Simulation summary

Q: What does r²SCAN give for a-W0.75Zr0.25 (remark: a learned potential made the glass; some cells are partly ordered; this method failed its lab check)?
A: The total thermal conductivity (100 K) is 2.15 W/(m K), the total thermal conductivity (150 K) is 3.05 W/(m K), the total thermal conductivity (200 K) is 3.91 W/(m K), the total thermal conductivity (250 K) is 4.77 W/(m K), the total thermal conductivity (400 K) is 7.37 W/(m K) and the total thermal conductivity (500 K) is 9.13 W/(m K).

Task: estimate the r²SCAN result for melt-quenched amorphous Ta0.6Si0.2N0.2 (remark: a learned potential made the glass; some cells are partly ordered; this method failed its lab check).
Answer: total thermal conductivity (100 K) 1.44 W/(m K), total thermal conductivity (150 K) 2.02 W/(m K), total thermal conductivity (200 K) 2.59 W/(m K), total thermal conductivity (250 K) 3.16 W/(m K), total thermal conductivity (400 K) 4.90 W/(m K) and total thermal conductivity (500 K) 6.09 W/(m K)